Calculated properties

crystal  symmetry  theory  result
Cu<sub>2</sub>Al  Cmcm, #63  r2SCAN  unit cell volume (Z = 4) 147.4 Å³
CrPt<sub>4</sub>NiP  P4/mmm, #123  PET-OMat-S (machine-learned potential)  cell volume 102.1 Å³; number of atoms in the cell 7
LiTiReAs  F-43m  r2SCAN  unit cell volume 224.5 Å³; number of formula units Z 4
Y<sub>3</sub>CoFe<sub>3</sub>O<sub>10</sub>  C2/m, #12  r2SCAN  volume of the conventional unit cell (68 atoms) 843.2 Å³; volume per atom 12.40 Å³
alpha-Mg<sub>3</sub>Bi<sub>2</sub>  P-3m1, #164  LDA  cell volume 135.7 Å³; number of atoms in the cell 5; volume per atom 27.15 Å³
InGa4P4Sb  Cm  PBEsol  unit-cell volume (20 atoms) 452.2 Å³
CrB-type ThIr  -  r2SCAN+SOC  unit cell volume 186.8 Å³; number of atoms in the cell 8
wurtzite CdS  -  r2SCAN  unit-cell volume 101.6 Å³; number of atoms in the cell 4; volume per atom 25.40 Å³
MgPt<sub>2</sub>Au  I4/mmm, #139  r2SCAN  volume of the conventional unit cell 127.7 Å³; number of formula units Z 2
V<sub>4</sub>Fe<sub>5</sub>Ge  P4/mmm, #123  MACE-MPA-0 (machine-learned potential)  unit cell volume 118.1 Å³; number of atoms in the cell 10
SrPbF6  R-3  PET-MAD-S 1.6+D3(BJ) (machine-learned potential)  unit-cell volume (hexagonal axes, 24 atoms) 320.5 Å³
CdLi2SiTe4  I-42m  vdW-DF-cx  unit cell volume (16 atoms) 492.2 Å³
MgZn2-type Na<sub>2</sub>Ba  -  r2SCAN  cell volume 565.4 Å³; number of atoms in the cell 12
Mg<sub>2</sub>IrSn  P4<sub>2</sub>/mnm, #136  r2SCAN+rVV10  cell volume 340.8 Å³; number of formula units Z 4; volume per atom 21.30 Å³
ZnBeS<sub>2</sub>  I-42d, #122  r2SCAN  cell volume V (Z = 4) 268.8 Å³
Li2MgCl4  Pna21  r2SCAN  unit cell volume 672.3 Å³; number of atoms in the cell 28